First-principles data

Gd3IO8 (Cmcm)
functional: r2SCAN
me* (DOS): 0.89 m_e
conduction-band effective DOS at 300 K: 2.1e+19 cm⁻³
energy distance to the next-lowest conduction band with the same spin orientation: 0.62 eV
effective hole mass: 3.0 m_e
valence-band density-of-states effective mass: 4.2 m_e
NV (300 K): 2.2e+20 cm⁻³

TlNi3O6 (C2/m)
functional: r2SCAN+U
me* (DOS): 2.4 m_e
conduction-band effective DOS at 300 K: 9.6e+19 cm⁻³
energy distance to the next-lowest conduction band with the same spin orientation: 0.21 eV
energy of the opposite-spin conduction band minimum above the CBM: 0.66 eV
effective hole mass: 2.9 m_e
valence-band density-of-states effective mass: 4.8 m_e

SrMgBiF (P4/nmm)
functional: r2SCAN+rVV10
me* (DOS): 0.34 m_e
conduction-band effective DOS at 300 K: 5.1e+18 cm⁻³
energy difference between the first and second conduction bands: 0.54 eV
effective hole mass: 0.47 m_e
valence-band density-of-states effective mass: 4.8 m_e
NV (300 K): 2.6e+20 cm⁻³

LiZrO(PO4) (C2/c)
functional: r2SCAN
me* (DOS): 2.2 m_e
conduction-band effective DOS at 300 K: 8e+19 cm⁻³
energy difference between the first and second conduction bands: 0.17 eV
effective hole mass: 0.83 m_e
valence-band density-of-states effective mass: 10 m_e
NV (300 K): 7.9e+20 cm⁻³

Ba2ZnGe2O7 (P-421m)
functional: r2SCAN
me* (DOS): 0.40 m_e
conduction-band effective DOS at 300 K: 6.2e+18 cm⁻³
energy difference between the first and second conduction bands: 1.97 eV
effective hole mass: 4.3 m_e
valence-band density-of-states effective mass: 3.9 m_e
NV (300 K): 1.9e+20 cm⁻³

Ca4NpN5 (I4/m)
functional: r2SCAN
me* (DOS): 19 m_e
conduction-band effective DOS at 300 K: 2.1e+21 cm⁻³
energy difference between the first and second conduction bands: 0.39 eV
effective hole mass: 2.6 m_e
valence-band density-of-states effective mass: 8.2 m_e
NV (300 K): 5.9e+20 cm⁻³

Ga2SbS4 (I4/m)
functional: r2SCAN+rVV10
me* (DOS): 9.3 m_e
conduction-band effective DOS at 300 K: 7.1e+20 cm⁻³
energy distance to the next-lowest conduction band with the same spin orientation: 0.00 eV
effective hole mass: 3.0 m_e
valence-band density-of-states effective mass: 5.2 m_e
NV (300 K): 3e+20 cm⁻³

Mg2ZnSe2S (Cmc2_1)
functional: r2SCAN
me* (DOS): 0.22 m_e
conduction-band effective DOS at 300 K: 2.5e+18 cm⁻³
energy difference between the first and second conduction bands: 0.96 eV
effective hole mass: 1.1 m_e
valence-band density-of-states effective mass: 1.5 m_e
NV (300 K): 4.4e+19 cm⁻³

BaNb3O7N (Cm)
functional: r2SCAN
me* (DOS): 1.8 m_e
conduction-band effective DOS at 300 K: 6e+19 cm⁻³
energy difference between the first and second conduction bands: 0.27 eV
effective hole mass: 2.4 m_e
valence-band density-of-states effective mass: 6.0 m_e
NV (300 K): 3.7e+20 cm⁻³

Sr2SiSe2S2 (P2_1/m)
functional: r2SCAN+rVV10
me* (DOS): 0.83 m_e
conduction-band effective DOS at 300 K: 1.9e+19 cm⁻³
energy difference between the first and second conduction bands: 0.31 eV
effective hole mass: 0.81 m_e
valence-band density-of-states effective mass: 0.94 m_e
NV (300 K): 2.3e+19 cm⁻³

C18H15NO2 (P-1)
functional: r2SCAN+rVV10
me* (DOS): 9.5 m_e
conduction-band effective DOS at 300 K: 7.4e+20 cm⁻³
energy difference between the first and second conduction bands: 0.00 eV
effective hole mass: 12 m_e
valence-band density-of-states effective mass: 12 m_e
NV (300 K): 9.8e+20 cm⁻³

MgRu2O6 (P4_2/mnm)
functional: r2SCAN
me* (DOS): 0.91 m_e
conduction-band effective DOS at 300 K: 2.2e+19 cm⁻³
energy distance to the next-lowest conduction band with the same spin orientation: 0.19 eV
effective hole mass: 2.2 m_e
valence-band density-of-states effective mass: 5.5 m_e
NV (300 K): 3.3e+20 cm⁻³

C10H10BrNS (P-1)
functional: r2SCAN+rVV10
me* (DOS): 13 m_e
conduction-band effective DOS at 300 K: 1.1e+21 cm⁻³
energy difference between the first and second conduction bands: 0.02 eV
effective hole mass: 26 m_e
valence-band density-of-states effective mass: 18 m_e
NV (300 K): 1.9e+21 cm⁻³

Co2(AsO4)Cl (P2_1/m)
functional: r2SCAN+U
me* (DOS): 29 m_e
conduction-band effective DOS at 300 K: 4e+21 cm⁻³
energy distance to the next-lowest conduction band with the same spin orientation: 0.00 eV
effective hole mass: 5.7 m_e
valence-band density-of-states effective mass: 12 m_e
NV (300 K): 1e+21 cm⁻³

Pr2Te4O11 (C2/c)
functional: r2SCAN
me* (DOS): 3.9 m_e
conduction-band effective DOS at 300 K: 1.9e+20 cm⁻³
energy difference between the first and second conduction bands: 0.02 eV
effective hole mass: 2.1 m_e
valence-band density-of-states effective mass: 2.2 m_e
NV (300 K): 8.3e+19 cm⁻³

spinel Y2MgTe4
functional: r2SCAN+rVV10
me* (DOS): 0.33 m_e
conduction-band effective DOS at 300 K: 4.8e+18 cm⁻³
energy difference between the first and second conduction bands: 0.59 eV
effective hole mass: 0.69 m_e
valence-band density-of-states effective mass: 1.6 m_e
NV (300 K): 4.9e+19 cm⁻³

ordered In2.5Al0.5Cl4 (F-43m)
functional: r2SCAN+rVV10
me* (DOS): 3.2 m_e
conduction-band effective DOS at 300 K: 1.4e+20 cm⁻³
energy difference between the first and second conduction bands: 0.00 eV
effective hole mass: 3.4 m_e
valence-band density-of-states effective mass: 7.8 m_e
NV (300 K): 5.4e+20 cm⁻³

Rb2Cu2HfTe4 (C222)
functional: r2SCAN+rVV10
me* (DOS): 0.58 m_e
conduction-band effective DOS at 300 K: 1.1e+19 cm⁻³
energy difference between the first and second conduction bands: 0.41 eV
effective hole mass: 0.84 m_e
valence-band density-of-states effective mass: 0.89 m_e
NV (300 K): 2.1e+19 cm⁻³

Na3Cr3VO8 (C2)
functional: r2SCAN+U
me* (DOS): 6.2 m_e
conduction-band effective DOS at 300 K: 3.9e+20 cm⁻³
energy distance to the next-lowest conduction band with the same spin orientation: 0.02 eV
effective hole mass: 14 m_e
valence-band density-of-states effective mass: 9.6 m_e
NV (300 K): 7.5e+20 cm⁻³

Na2AgMgBr5 (Cmc2_1)
functional: r2SCAN+rVV10
me* (DOS): 0.32 m_e
conduction-band effective DOS at 300 K: 4.6e+18 cm⁻³
energy difference between the first and second conduction bands: 1.03 eV
effective hole mass: 3.3 m_e
valence-band density-of-states effective mass: 4.6 m_e
NV (300 K): 2.5e+20 cm⁻³

MnZr(AsO4)2 (I-4m2)
functional: r2SCAN+U
me* (DOS): 0.50 m_e
conduction-band effective DOS at 300 K: 8.8e+18 cm⁻³
energy distance to the next-lowest conduction band with the same spin orientation: 0.40 eV
effective hole mass: 7.8 m_e
valence-band density-of-states effective mass: 7.5 m_e
NV (300 K): 5.1e+20 cm⁻³

C4H5ON2Br (P-1)
functional: r2SCAN+rVV10
me* (DOS): 6.7 m_e
conduction-band effective DOS at 300 K: 4.4e+20 cm⁻³
energy difference between the first and second conduction bands: 0.04 eV
effective hole mass: 3.5 m_e
valence-band density-of-states effective mass: 3.5 m_e
NV (300 K): 1.6e+20 cm⁻³

RbTiTe2 (C2/c)
functional: r2SCAN+rVV10
me* (DOS): 5.3 m_e
conduction-band effective DOS at 300 K: 3.1e+20 cm⁻³
energy distance to the next-lowest conduction band with the same spin orientation: 0.19 eV
effective hole mass: 6.7 m_e
valence-band density-of-states effective mass: 13 m_e
NV (300 K): 1.1e+21 cm⁻³

CaBi2ScO6 (R3)
functional: r2SCAN
me* (DOS): 0.64 m_e
conduction-band effective DOS at 300 K: 1.3e+19 cm⁻³
energy distance to the next-lowest conduction band with the same spin orientation: 3.75 eV
energy of the opposite-spin conduction band minimum above the CBM: 3.34 eV
effective hole mass: 4.7 m_e
valence-band density-of-states effective mass: 3.4 m_e